Simulation summary

crystal	space group	functional	result
Bi6WO12	R-3	r2SCAN+rVV10	elongation of the equilibrium crystal shape 1.417; flatness of the equilibrium crystal habit 1; surface area fraction of the dominant form on the equilibrium crystal shape 33 %; ⟨γ⟩_Wulff 0.53 J/m^2; formation energy at a particle size of 5 nm -1.528 eV atom⁻¹; Wulff shape sphericity Ψ 0.92
CaCu5-type LaNi5	P6/mmm, no. 191	r2SCAN meta-GGA	elongation of the equilibrium crystal shape 1.09; flatness of the equilibrium crystal habit 1; surface area fraction of the dominant form on the equilibrium crystal shape 33 %; ⟨γ⟩_Wulff 1.865 J/m^2; formation energy at a particle size of 5 nm -0.034 eV atom⁻¹; Wulff shape sphericity Ψ 0.97
Sr3Fe2O5	Immm, no. 71	r2SCAN meta-GGA	elongation of the equilibrium crystal shape 1.014; flatness of the equilibrium crystal habit 1.16; surface area fraction of the dominant form on the equilibrium crystal shape 39 %; ⟨γ⟩_Wulff 0.85 J/m^2; formation energy at a particle size of 5 nm -2.289 eV atom⁻¹; Wulff shape sphericity Ψ 0.88
Ni2GeO4	Imma	r2SCAN+U	elongation of the equilibrium crystal shape 1.07; surface area fraction of the dominant form on the equilibrium crystal shape 41 %; ⟨γ⟩_Wulff 1.67 J/m^2; formation energy at a particle size of 5 nm -1.434 eV atom⁻¹; Wulff shape sphericity Ψ 0.94
KTi6Nb3Pb3Sn2	C2/m, no. 12	r2SCAN+rVV10	elongation of the equilibrium crystal shape 1.03; flatness of the equilibrium crystal habit 5.67; surface area fraction of the dominant form on the equilibrium crystal shape 76 %; ⟨γ⟩_Wulff 0.49 J/m^2; formation energy at a particle size of 5 nm -0.119 eV atom⁻¹; Wulff shape sphericity Ψ 0.57
SbTe2Se6	C2/m, no. 12	r2SCAN+rVV10	elongation of the equilibrium crystal shape 1.09; flatness of the equilibrium crystal habit 1.87; surface area fraction of the dominant form on the equilibrium crystal shape 44 %; ⟨γ⟩_Wulff 0.27 J/m^2; formation energy at a particle size of 5 nm 0.012 eV atom⁻¹; Wulff shape sphericity Ψ 0.82
HfCuGe2	P4/nmm	r2SCAN meta-GGA	elongation of the equilibrium crystal shape 1; flatness of the equilibrium crystal habit 1.01; surface area fraction of the dominant form on the equilibrium crystal shape 20.5 %; ⟨γ⟩_Wulff 1.55 J/m^2; formation energy at a particle size of 5 nm -0.221 eV atom⁻¹; Wulff shape sphericity Ψ 0.97
V6O13	C2/m, no. 12	r2SCAN meta-GGA	elongation of the equilibrium crystal shape 1.19; flatness of the equilibrium crystal habit 1.65; surface area fraction of the dominant form on the equilibrium crystal shape 49 %; ⟨γ⟩_Wulff 0.60 J/m^2; formation energy at a particle size of 5 nm -2.528 eV atom⁻¹; Wulff shape sphericity Ψ 0.82
K2MgSe2	Ibam, no. 72	r2SCAN+rVV10	elongation of the equilibrium crystal shape 1.53; flatness of the equilibrium crystal habit 1.22; surface area fraction of the dominant form on the equilibrium crystal shape 28 %; ⟨γ⟩_Wulff 0.393 J/m^2; formation energy at a particle size of 5 nm -1.362 eV atom⁻¹; Wulff shape sphericity Ψ 0.91
scheelite SrWO4	I4_1/a, no. 88	r2SCAN+U	elongation of the equilibrium crystal shape 1; flatness of the equilibrium crystal habit 1.175; surface area fraction of the dominant form on the equilibrium crystal shape 38 %; ⟨γ⟩_Wulff 0.64 J/m^2; formation energy at a particle size of 5 nm -2.753 eV atom⁻¹; Wulff shape sphericity Ψ 0.94
K3Ta(O2)4	I-42m	r2SCAN+rVV10	elongation of the equilibrium crystal shape 1; flatness of the equilibrium crystal habit 1.13; surface area fraction of the dominant form on the equilibrium crystal shape 60 %; ⟨γ⟩_Wulff 0.49 J/m^2; formation energy at a particle size of 5 nm -1.563 eV atom⁻¹; Wulff shape sphericity Ψ 0.93
Na2InBi2	C2/m	r2SCAN+rVV10	elongation of the equilibrium crystal shape 1.01; flatness of the equilibrium crystal habit 1.83; surface area fraction of the dominant form on the equilibrium crystal shape 37 %; ⟨γ⟩_Wulff 0.36 J/m^2; formation energy at a particle size of 5 nm -0.221 eV atom⁻¹; Wulff shape sphericity Ψ 0.88
NaPtGe	Pnma, no. 62	r2SCAN meta-GGA	elongation of the equilibrium crystal shape 1.17; flatness of the equilibrium crystal habit 1.15; surface area fraction of the dominant form on the equilibrium crystal shape 55.6 %; ⟨γ⟩_Wulff 0.61 J/m^2; formation energy at a particle size of 5 nm -0.430 eV atom⁻¹; Wulff shape sphericity Ψ 0.89